Computed values

CoPdRh2O6 (space group Cmmm, No. 65)
functional: r²SCAN+U
imaginary part of the dielectric constant due to interband transitions at 3 eV: 8.0
imaginary part of the dielectric constant due to interband transitions at 5 eV: 7.6

Sb4As3 (space group R-3m)
functional: r²SCAN+rVV10
imaginary part of the dielectric constant due to interband transitions at 0.5 eV: 58
imaginary part of the dielectric constant due to interband transitions at 0.75 eV: 51
imaginary part of the dielectric constant due to interband transitions at 1 eV: 49
imaginary part of the dielectric constant due to interband transitions at 1.25 eV: 47
imaginary part of the dielectric constant due to interband transitions at 1.5 eV: 42
imaginary part of the dielectric constant due to interband transitions at 2 eV: 37

Ba2Ag3Zn (space group Fmmm, No. 69)
functional: r²SCAN
imaginary part of the dielectric constant due to interband transitions at 0.5 eV: 34
imaginary part of the dielectric constant due to interband transitions at 0.75 eV: 27
imaginary part of the dielectric constant due to interband transitions at 1 eV: 24
imaginary part of the dielectric constant due to interband transitions at 1.25 eV: 20
imaginary part of the dielectric constant due to interband transitions at 1.5 eV: 19
imaginary part of the dielectric constant due to interband transitions at 2 eV: 11

HfPt5Au2 (space group I4/mmm)
functional: r²SCAN
imaginary part of the dielectric constant due to interband transitions at 0.5 eV: 97
imaginary part of the dielectric constant due to interband transitions at 0.75 eV: 66
imaginary part of the dielectric constant due to interband transitions at 1 eV: 49
imaginary part of the dielectric constant due to interband transitions at 1.25 eV: 47
imaginary part of the dielectric constant due to interband transitions at 1.5 eV: 35
imaginary part of the dielectric constant due to interband transitions at 2 eV: 31

YScGe (space group P-62m, No. 189)
functional: r²SCAN
imaginary part of the dielectric constant due to interband transitions at 3 eV: 12
imaginary part of the dielectric constant due to interband transitions at 5 eV: 7.8

Ta2Mn3Si (space group P63/mmc, No. 194)
functional: r²SCAN
imaginary part of the dielectric constant due to interband transitions at 0.5 eV: 85
imaginary part of the dielectric constant due to interband transitions at 0.75 eV: 57
imaginary part of the dielectric constant due to interband transitions at 1 eV: 46
imaginary part of the dielectric constant due to interband transitions at 1.25 eV: 47
imaginary part of the dielectric constant due to interband transitions at 1.5 eV: 33
imaginary part of the dielectric constant due to interband transitions at 2 eV: 29

Hf3Pd3Al2 (space group P63/mcm)
functional: r²SCAN
imaginary part of the dielectric constant due to interband transitions at 3 eV: 12
imaginary part of the dielectric constant due to interband transitions at 5 eV: 10

Zr8C3Sb2N3 (space group P-3m1, No. 164)
functional: r²SCAN
imaginary part of the dielectric constant due to interband transitions at 0.5 eV: 65
imaginary part of the dielectric constant due to interband transitions at 0.75 eV: 53
imaginary part of the dielectric constant due to interband transitions at 1 eV: 38
imaginary part of the dielectric constant due to interband transitions at 1.25 eV: 37
imaginary part of the dielectric constant due to interband transitions at 1.5 eV: 27
imaginary part of the dielectric constant due to interband transitions at 2 eV: 17